First-principles data

formula  symmetry  theory  result
MoNb<sub>4</sub>W  P-3m1, #164  DFT-HSE06  unit cell volume 101.5 Å³; number of formula units Z 1
BiPd<sub>2</sub>Te<sub>3</sub>  P-3m1, #164  r2SCAN+rVV10  unit cell volume 301.3 Å³; number of formula units Z 2; volume per atom 25.11 Å³
Na<sub>1.5</sub>Li<sub>1.5</sub>AlF<sub>6</sub> garnet  -  DFT-r2SCAN  unit cell volume 1747 Å³; number of atoms in the cell 160
YZrCo6  R3m  DFT-r2SCAN  unit cell volume (hexagonal axes) 1005 Å³; number of atoms in the cell 72
1T-SnSe2  P-3m1  r2SCAN+rVV10  unit cell volume (3 atoms) 79.08 Å³
Cu<sub>2</sub>MoTe<sub>4</sub>  I-42m, #121  r2SCAN+rVV10  unit cell volume 385.8 Å³; number of formula units Z 2; volume per atom 27.56 Å³
YGaCO  P63mc  MACE-MPA-0+D3(BJ) (machine-learned potential)  unit cell volume (Z = 2) 107.2 Å³
CuK<sub>5</sub>Sb<sub>2</sub>  R-3m, #166  DFT-PBEsol  unit cell volume (hexagonal axes, 24 atoms) 836.7 Å³; volume per atom 34.86 Å³
AlB2-type niobium diboride  -  DFT-PBEsol  unit cell volume (3 atoms) 27.29 Å³
Cd<sub>3</sub>HgSeTe<sub>3</sub>  P3m1, #156  DFT-r2SCAN  unit cell volume 268.2 Å³; number of formula units Z 1
BaTaPN4  I-4  DFT-r2SCAN  unit cell volume 248.4 Å³; number of atoms in the cell 14
CRe<sub>2</sub>SiY  Cmcm, #63  PET-MAD-S 1.6 (machine-learned potential)  unit cell volume 309.6 Å³; number of atoms in the cell 20; volume per atom 15.48 Å³
eulytine (bismuth orthosilicate)  -  DFT-PBEsol  unit cell volume (76 atoms) 1091 Å³
Ga<sub>4</sub>In<sub>2</sub>PSb<sub>5</sub>  P3m1, #156  DFT-PBEsol  unit cell volume (Z = 1) 349.1 Å³
silver bismuth sulfide (AgBiS<sub>2</sub>)  P4mm, #99  HSEsol  unit cell volume 89.52 Å³; number of formula units Z 1
C<sub>9</sub>H<sub>9</sub>NO<sub>2</sub>  P-1, #2  HSE06+D3  unit cell volume 376.8 Å³; number of atoms in the cell 42
TaNbC  P3m1  SevenNet-0 (machine-learned potential)  unit cell volume 42.54 Å³; number of atoms in the cell 3
IrPtNi2Si4  Pm  PET-OMat-S (machine-learned potential)  unit cell volume (Z = 1) 108.2 Å³; volume per atom 13.53 Å³
InIr<sub>5</sub>  P-3m1, #164  MACE-MPA-0 (machine-learned potential)  unit cell volume 90.89 Å³; number of atoms in the cell 6
As<sub>3</sub>NS<sub>3</sub>  R3m, #160  r2SCAN+D4  unit cell volume (hexagonal axes) 489.7 Å³; number of formula units Z 3; volume per atom 23.32 Å³
InGa3AsSb3  Cm  DFT-HSE06  unit cell volume 373.2 Å³; number of formula units Z 2
BeHgC2N4  C222  mBEEF  unit cell volume 211.9 Å³; number of formula units Z 2
sodium bromide (NaBr)  F-43m, #216  DFT-PBE  unit cell volume 293.4 Å³; number of atoms in the cell 8
AgW<sub>3</sub>  Pm-3m, #221  DFT-PBEsol  unit cell volume (4 atoms) 62.52 Å³